Computed values

compound, symmetry, system, method, result
Y2HfRh5Ga2, P4/mbm, -, r²SCAN, σ_abs/V for a small spherical nanoparticle in water at λ = 400–700 nm 19 μm²/μm³; σ_abs/V for a small spherical nanoparticle in water at λ = 700–1350 nm 5.4 μm²/μm³
pyrite-type OsTe₂, -, compare: structure, RPBE, RPBE band gap 0.00 eV
SiS₂, P2₁/c, As dopant on a Si site (As(Si)), r2SCAN+rVV10 with HSE06 band edges, ε(+/0) − Ev 1.68 eV; Ec − ε(+/0) 2.40 eV; ε(0/−) − Ev 2.13 eV; Ec − ε(0/−) 1.96 eV
TiNb2S4, C2/m, -, r²SCAN, electric field gradient Vzz at Ti -2.36 ×10²¹ V/m²; titanium electric field gradient (EFG) asymmetry parameter 0.12; Ti quadrupolar coupling constant CQ (absolute value) 14.1 MHz; Ti NQR frequency ν_NQR (highest line) 3.01 MHz; electric field gradient Vzz at Nb -3.47 ×10²¹ V/m²; niobium electric field gradient (EFG) asymmetry parameter 0.21
"junction between In₀.₃₇₅Al₀.₆₂₅P and In₀.₄₃₇₅Ga₀.₅₆₂₅P, strained to GaAs (110)", -, -, HSE06 + SOC, CBO (In₀.₄₃₇₅Ga₀.₅₆₂₅P − In₀.₃₇₅Al₀.₆₂₅P) 0.065 eV; VBO (In₀.₃₇₅Al₀.₆₂₅P − In₀.₄₃₇₅Ga₀.₅₆₂₅P) -0.316 eV; computed Eg(In₀.₃₇₅Al₀.₆₂₅P) 2.192 eV; computed Eg(In₀.₄₃₇₅Ga₀.₅₆₂₅P) 1.942 eV
Sc₃Ru₂Zn, P4/mmm, -, r²SCAN, electron-phonon resistivity at 300 K 11.0 micro-ohm cm
LaPt2GaAl, I-4m2, -, r²SCAN, PDOS(EF) of lanthanum 5d orbitals per eV per atom of La 0.79; PDOS(EF) of lanthanum 4f orbitals per eV per atom of La 0.13; PDOS(EF) of platinum 5d orbitals per eV per atom of Pt 0.28; PDOS(EF) of gallium 4s orbitals per eV per atom of Ga 0.059; PDOS(EF) of gallium 4p orbitals per eV per atom of Ga 0.58; PDOS(EF) of aluminum 3p orbitals per eV per atom of Al 0.54
MgTi5Pd6, Immm, -, r²SCAN, electric field gradient Vzz at Mg -0.35 ×10²¹ V/m²; magnesium electric field gradient (EFG) asymmetry parameter 0.37; Mg quadrupolar coupling constant CQ (absolute value) 1.70 MHz; Mg NQR frequency ν_NQR (highest line) 0.497 MHz
Cs2H2Te, C2/c, -, r2SCAN+rVV10, electron density-of-states effective mass 1.5 m_0; CB effective density of states at room temperature 4.7e+19 cm^-3; energy difference between the first and second conduction bands 0.20 eV; effective mass (holes) 3.1 m_0; DOS effective mass m*_DOS (holes) 11 m_0; Nv at room temperature 9e+20 cm^-3
PuIr3B2, P6/mmm, -, r²SCAN, ε2^inter(3 eV) 17; ε2^inter(5 eV) 11
Bi₂TeS₂, R3̄m, -, r2SCAN+rVV10 and r2SCAN, average longitudinal optical (LO) phonon energy 22 meV
AgZnSb, C2/m, -, r²SCAN, σ_abs/V for a small spherical nanoparticle in water at λ = 400–700 nm 8.2 μm²/μm³; σ_abs/V for a small spherical nanoparticle in water at λ = 700–1350 nm 2.6 μm²/μm³